DFT results

EuMnSbF (space group Pmmn) / PBEsol / magnetic moment 0.00 μB/formula unit
tetragonal Mg5Ga2Pb (space group I4/mcm, No. 140) / r2SCAN / magnetic moment 0.00 μB/formula unit
HfCoNi2Be2 (space group Cmmm) / r2SCAN / magnetic moment 0.00 μB/formula unit
La5Pt2 (space group C2/c) / PBEsol / magnetic moment 0.00 μB/formula unit
triclinic Na3Ru4O12 (space group P1, No. 1) / r2SCAN / magnetic moment 0.00 μB/formula unit
monoclinic NaLi2NbSi4O12 (space group P2/c, No. 13) / r2SCAN / magnetic moment 0.00 μB/formula unit
tetragonal FePt2Ni (space group P4/mmm, No. 123) / PBEsol / magnetic moment 4.80 μB/formula unit
NiB3 (space group Pnma) / r2SCAN / magnetic moment 0.00 μB/formula unit